DFT results

crystal, symmetry, case, theory, remark, result, experimental value
YPtCuSn2, I-4m2, -, r2SCAN, -, main component Vzz of the EFG tensor at Y 0.42 ×10²¹ V/m²; Y-site field-gradient asymmetry parameter 0.00; main component Vzz of the EFG tensor at Cu 0.27 ×10²¹ V/m²; Cu-site field-gradient asymmetry parameter 0.00; unsigned quadrupole coupling constant (QCC) of Cu 1.43 MHz; highest pure quadrupole resonance frequency of copper 0.717 MHz, -
CaIrFeGe2, No. 119, "(100) surface plane, 8.1 Å thick film", PBEsol, -, net magnetization 0.40 μB per atom, -
CaP15, No. 2, -, r2SCAN+rVV10, -, shear modulus of elasticity 20.6 GPa; Young's modulus 51.1 GPa; transverse contraction ratio 0.24; volumetric mass density 2.56 g cm⁻³; bulk modulus 25.3 GPa; universal elastic anisotropy (AU) 4.2, -
K4SrU3O12, No. 229, -, r2SCAN with spin–orbit coupling, -, intrinsic σ/τ at 900 K 0.00033 ×10¹⁸ per Ω m s, -
CaAu, Pnma, -, r2SCAN, -, absorptive part of the interband relative permittivity at 0.5 eV 47; absorptive part of the interband relative permittivity at 0.75 eV 41; absorptive part of the interband relative permittivity at 1 eV 39; absorptive part of the interband relative permittivity at 1.25 eV 26; absorptive part of the interband relative permittivity at 1.5 eV 16; absorptive part of the interband relative permittivity at 2 eV 5.9, -
Sc4Zr2Cr2ON, I4/mmm, -, HSE06, doubtful, lowest optical-branch frequency at the BZ center (negative for an imaginary mode) -68.71 cm-1, -
MgPd5Ga2, No. 139, in the MgPd5Cd2 lattice, PBEsol, -, density of states within about 0.2 eV of the Fermi energy 0.389 states/eV per atom; Hill shear modulus 36.12 GPa; Hill-averaged Young's modulus 96.80 GPa; C11 149.1 GPa; C12 62.50 GPa; C13 90.94 GPa, -
AgGaSeS, No. 24, -, r2SCAN, -, rms vibrational amplitude of Se in the a direction at 298 K 0.114 Å; root mean square displacement (RMSD) of Se along the crystallographic b axis at 298 K 0.122 Å; rms vibrational amplitude of selenium in the c direction at 298 K 0.134 Å; rms vibrational amplitude of S in the a direction at 298 K 0.115 Å; root mean square displacement (RMSD) of S along the crystallographic b axis at 298 K 0.115 Å; rms vibrational amplitude of sulfur in the c direction at 298 K 0.127 Å, -
BaPdGe2, No. 59, -, r2SCAN, -, nearest-neighbour bond length d(Pd–Ge) 2.58 Å; nearest-neighbour bond length d(Ba–Ge) 3.34 Å, -
RhSbO4, No. 74, -, r2SCAN, -, energy above the convex hull 146 meV atom⁻¹; cohesive energy 4.38 eV/atom; volumetric mass density 5.85 g cm⁻³; formation energy with SOC -1.154 eV/atom, -
KBe2ScCl8, No. 148, -, r2SCAN+rVV10, -, heat of formation -2.06 eV/atom, -
HgF, No. 139, -, r2SCAN+rVV10, -, energy above the convex hull 0.0 meV atom⁻¹; cohesive energy 2.19 eV/atom; volumetric mass density 10.26 g cm⁻³; formation energy with SOC -1.361 eV/atom, "density 8.73 g/cm³, formation enthalpy -485 kJ/mol for Hg2F2, or -1.26 eV/atom (298 K)"
cubic RbMnCl3, -, -, r2SCAN+U shifted to the HSE06 gap, -, energy at which direct absorption first reaches 10 per micrometre 5.68 eV; direct absorption coefficient at 589 nm 0.00 per μm; limiting efficiency of a 0.5-micrometre-thick solar cell based on the direct absorption spectrum 0.0 %, -
ZrGeO4, No. 88, -, rigid-ion Morse (force field), -, lowest optical-branch frequency at the BZ center (negative for an imaginary mode) 165.9 cm-1, -
ScAuZn, Immm, -, r2SCAN, -, Fermi-level DOS projected onto Sc 3d orbitals (per eV per Sc atom) 0.70; Fermi-level DOS projected onto Au 5d orbitals (per eV per Au atom) 0.052; Fermi-level DOS projected onto Zn 3d orbitals (per eV per Zn atom) 0.007, -
NaLi2CeI6, No. 146, -, r2SCAN+U, -, energy above the convex hull 27 meV atom⁻¹; volumetric mass density 4.22 g cm⁻³, -
SrNi2Si2N, No. 139, -, r2SCAN, -, avg. Bader vol. (Sr) 16.6 Å3; avg. Bader vol. (Ni) 15.0 Å3; avg. Bader vol. (Si) 12.1 Å3; avg. Bader vol. (N) 15.9 Å3, -
SnGe3CSi7, Cm, -, PBEsol, -, density of states within about 0.4 eV of the Fermi energy 0.131 states/eV per atom; ΔH_mix relative to SnGe4Si7 (Cm) and SnC4Si7 (Cm) 80.50 meV atom⁻¹, -
Sc2Zr4Al3N3, No. 15, -, r2SCAN, -, main component Vzz of the EFG tensor at Sc 1.31 ×10²¹ V/m²; Sc-site field-gradient asymmetry parameter 0.08; unsigned quadrupole coupling constant (QCC) of Sc 6.98 MHz; highest pure quadrupole resonance frequency of scandium 1.50 MHz, -
KPbMoF6, No. 163, -, r2SCAN+U, -, valence band effective density of states Nv at 300 K 2.2e+21 cm^-3; ΔE to next VB (same spin) 0.00 eV; energy separation between the spin-up and spin-down valence-band maxima 1.99 eV, -
Ca3Ni7Zn2, No. 166, -, r2SCAN, -, V/N 14.8 Å^3/atom, -
BaSi7P10, P1, "Mn on Si's site, site 1a at 0.41 0.3 0.74, in the growth that favours it most", r2SCAN with HSE06 band edges, further charges may be stable, ΔEf(q = 0) with the Fermi energy at the VBM 1.58 eV; ΔEf(q = -1) with the Fermi energy at the VBM 1.88 eV; ΔEf(q = -2) with the Fermi energy at the VBM 3.18 eV, -
BaAgMnSe3, No. 11, -, r2SCAN, -, main component Vzz of the EFG tensor at Ag -2.70 ×10²¹ V/m²; Ag-site field-gradient asymmetry parameter 0.94; main component Vzz of the EFG tensor at Ba -2.43 ×10²¹ V/m²; Ba-site field-gradient asymmetry parameter 0.25; unsigned quadrupole coupling constant (QCC) of Ba 13.9 MHz; highest pure quadrupole resonance frequency of barium 7.01 MHz, -
Hf6RuSb2, No. 189, (21-30) surface plane, r2SCAN, -, E_surf 1.67 J/m^2, -
PdCu2, No. 12, +2.4% axial strain along [100] at fixed cross-section, MACE-MPA-0 (machine-learned potential), -, elastic strain energy 4.632 meV atom⁻¹; uniaxial stress σ (positive in tension) 4.521 GPa, -
ThSe, No. 225, -, r2SCAN+rVV10, -, heat of formation -1.74 eV/atom, -
W (110) on a Ti-terminated Ti5Si3 (10−11) (Mn5Si3 type) substrate, -, -, r2SCAN+rVV10, -, "separation work 4.45 J/m^2; min(W_sep, 2γ_metal) 4.45 J/m^2; contact angle (CA) 82 degrees; interfacial distance 1.91 Å", -
Ba2EuNpO6, No. 14, -, HSE06, -, computed energy band gap 1.36 eV, -
AgBi2RuO6, R3, -, r2SCAN shifted to the HSE06 gap, -, no(589 nm) 3.87; refractive index along the c axis at 589 nm 3.09, -
Y6Bi2SbSe3, No. 12, -, r2SCAN+rVV10, -, single-crystal elastic constant C46 -11.4 GPa, -
Sc7Cl12, No. 146, -, r2SCAN shifted to the HSE06 gap, -, computed absorption edge offset above Eg 0.03 eV; energy at which direct absorption first reaches 10 per micrometre 1.73 eV; direct absorption coefficient at 589 nm 17 per μm; limiting efficiency of a 0.5-micrometre-thick solar cell based on the direct absorption spectrum 31.0 %, -
USn, No. 123, -, PBEsol+SOC, -, net magnetization 0.91 μB per atom, -